Calculated properties

V2TiO6 (Cm, #8) by r2SCAN+U -> phonon free energy at 50 K 75 meV per atom, phonon free energy at 100 K 74 meV per atom, phonon free energy at 200 K 68 meV per atom, phonon free energy at 298 K 55 meV per atom, phonon free energy at 600 K -19 meV per atom, phonon free energy at 1000 K -171 meV per atom
ZnAg2CaF8 (P-1, #2) by r2SCAN -> phonon free energy at 50 K 42 meV per atom, phonon free energy at 100 K 39 meV per atom, phonon free energy at 200 K 23 meV per atom, phonon free energy at 298 K -2 meV per atom, phonon free energy at 600 K -120 meV per atom, phonon free energy at 1000 K -334 meV per atom
LaYO4 (Cm, #8) by r2SCAN -> phonon free energy at 50 K 58 meV per atom, phonon free energy at 100 K 56 meV per atom, phonon free energy at 200 K 46 meV per atom, phonon free energy at 298 K 28 meV per atom, phonon free energy at 600 K -65 meV per atom, phonon free energy at 1000 K -246 meV per atom
AgMgP (F-43m, #216) by r2SCAN -> phonon free energy at 50 K 32 meV per atom, phonon free energy at 100 K 27 meV per atom, phonon free energy at 200 K 7 meV per atom, phonon free energy at 298 K -24 meV per atom, phonon free energy at 600 K -161 meV per atom, phonon free energy at 1000 K -401 meV per atom
ScGdSi (I4/mmm, #139) by r2SCAN -> phonon free energy at 50 K 31 meV per atom, phonon free energy at 100 K 28 meV per atom, phonon free energy at 200 K 9 meV per atom, phonon free energy at 298 K -20 meV per atom, phonon free energy at 600 K -153 meV per atom, phonon free energy at 1000 K -389 meV per atom
UCs2Br6 (Fm-3m, #225) by r2SCAN+U -> phonon free energy at 50 K 11 meV per atom, phonon free energy at 100 K -1 meV per atom, phonon free energy at 200 K -42 meV per atom, phonon free energy at 298 K -94 meV per atom, phonon free energy at 600 K -298 meV per atom, phonon free energy at 1000 K -629 meV per atom
C16H14K2N6O5 (C2, #5) by r2SCAN+rVV10 -> phonon free energy at 50 K 191 meV per atom, phonon free energy at 100 K 189 meV per atom, phonon free energy at 200 K 183 meV per atom, phonon free energy at 298 K 172 meV per atom, phonon free energy at 600 K 119 meV per atom, phonon free energy at 1000 K 11 meV per atom
half-Heusler SnPdTi by r2SCAN -> phonon free energy at 50 K 31 meV per atom, phonon free energy at 100 K 28 meV per atom, phonon free energy at 200 K 10 meV per atom, phonon free energy at 298 K -19 meV per atom, phonon free energy at 600 K -150 meV per atom, phonon free energy at 1000 K -383 meV per atom
V5Cs2O13 (I4mm, #107) by r2SCAN+U -> phonon free energy at 50 K 69 meV per atom, phonon free energy at 100 K 66 meV per atom, phonon free energy at 200 K 51 meV per atom, phonon free energy at 298 K 29 meV per atom, phonon free energy at 600 K -74 meV per atom, phonon free energy at 1000 K -264 meV per atom
Au3Rb2FrSb2 (R-3m, #166) by r2SCAN+rVV10 -> phonon free energy at 50 K 10 meV per atom, phonon free energy at 100 K -2 meV per atom, phonon free energy at 200 K -43 meV per atom, phonon free energy at 298 K -95 meV per atom, phonon free energy at 600 K -300 meV per atom, phonon free energy at 1000 K -633 meV per atom
K2S2O7 (C2/c, #15) by r2SCAN -> phonon free energy at 50 K 86 meV per atom, phonon free energy at 100 K 83 meV per atom, phonon free energy at 200 K 70 meV per atom, phonon free energy at 298 K 50 meV per atom, phonon free energy at 600 K -43 meV per atom, phonon free energy at 1000 K -217 meV per atom
MoYO3 (Pnma, #62) by r2SCAN+U -> phonon free energy at 50 K 61 meV per atom, phonon free energy at 100 K 59 meV per atom, phonon free energy at 200 K 50 meV per atom, phonon free energy at 298 K 32 meV per atom, phonon free energy at 600 K -59 meV per atom, phonon free energy at 1000 K -235 meV per atom
NbTlOBr4 (C2, #5) by r2SCAN+rVV10 -> phonon free energy at 50 K 28 meV per atom, phonon free energy at 100 K 20 meV per atom, phonon free energy at 200 K -8 meV per atom, phonon free energy at 298 K -47 meV per atom, phonon free energy at 600 K -208 meV per atom, phonon free energy at 1000 K -480 meV per atom
In2MgN2 (R-3m, #166) by r2SCAN -> phonon free energy at 50 K 53 meV per atom, phonon free energy at 100 K 51 meV per atom, phonon free energy at 200 K 39 meV per atom, phonon free energy at 298 K 19 meV per atom, phonon free energy at 600 K -81 meV per atom, phonon free energy at 1000 K -272 meV per atom
MnK4Br6 (R-3c, #167) by r2SCAN+U+rVV10 -> phonon free energy at 50 K 17 meV per atom, phonon free energy at 100 K 10 meV per atom, phonon free energy at 200 K -20 meV per atom, phonon free energy at 298 K -62 meV per atom, phonon free energy at 600 K -235 meV per atom, phonon free energy at 1000 K -524 meV per atom
ZnGaAlTe4 (I-4) by r2SCAN+rVV10 -> phonon free energy at 50 K 26 meV per atom, phonon free energy at 100 K 20 meV per atom, phonon free energy at 200 K -5 meV per atom, phonon free energy at 298 K -41 meV per atom, phonon free energy at 600 K -194 meV per atom, phonon free energy at 1000 K -456 meV per atom
HgCu2SiSe2S2 (Fmm2, #42) by r2SCAN -> phonon free energy at 50 K 33 meV per atom, phonon free energy at 100 K 28 meV per atom, phonon free energy at 200 K 7 meV per atom, phonon free energy at 298 K -25 meV per atom, phonon free energy at 600 K -164 meV per atom, phonon free energy at 1000 K -408 meV per atom
Ni (Fm-3m) by r2SCAN -> phonon free energy at 50 K 39 meV per atom, phonon free energy at 100 K 37 meV per atom, phonon free energy at 200 K 24 meV per atom, phonon free energy at 298 K 1 meV per atom, phonon free energy at 600 K -112 meV per atom, phonon free energy at 1000 K -321 meV per atom
GeVO4 (I41md) by r2SCAN+U -> phonon free energy at 50 K 80 meV per atom, phonon free energy at 100 K 79 meV per atom, phonon free energy at 200 K 74 meV per atom, phonon free energy at 298 K 62 meV per atom, phonon free energy at 600 K -6 meV per atom, phonon free energy at 1000 K -150 meV per atom
Cu3POSe3 (Cm, #8) by r2SCAN -> phonon free energy at 50 K 37 meV per atom, phonon free energy at 100 K 32 meV per atom, phonon free energy at 200 K 11 meV per atom, phonon free energy at 298 K -20 meV per atom, phonon free energy at 600 K -157 meV per atom, phonon free energy at 1000 K -397 meV per atom
Mg4Ag3F12 (Im-3, #204) by r2SCAN -> phonon free energy at 50 K 48 meV per atom, phonon free energy at 100 K 45 meV per atom, phonon free energy at 200 K 32 meV per atom, phonon free energy at 298 K 10 meV per atom, phonon free energy at 600 K -98 meV per atom, phonon free energy at 1000 K -298 meV per atom
Li3SbO4 (P2/c, #13) by r2SCAN -> phonon free energy at 50 K 71 meV per atom, phonon free energy at 100 K 71 meV per atom, phonon free energy at 200 K 64 meV per atom, phonon free energy at 298 K 51 meV per atom, phonon free energy at 600 K -24 meV per atom, phonon free energy at 1000 K -178 meV per atom
BeB2C2 (Pmmn, #59) by r2SCAN -> phonon free energy at 50 K 136 meV per atom, phonon free energy at 100 K 136 meV per atom, phonon free energy at 200 K 135 meV per atom, phonon free energy at 298 K 130 meV per atom, phonon free energy at 600 K 93 meV per atom, phonon free energy at 1000 K -1 meV per atom
dilithium 4,4'-biphenyldicarboxylate (C14H8Li2O4) by r2SCAN+rVV10 -> phonon free energy at 50 K 189 meV per atom, phonon free energy at 100 K 188 meV per atom, phonon free energy at 200 K 183 meV per atom, phonon free energy at 298 K 175 meV per atom, phonon free energy at 600 K 130 meV per atom, phonon free energy at 1000 K 32 meV per atom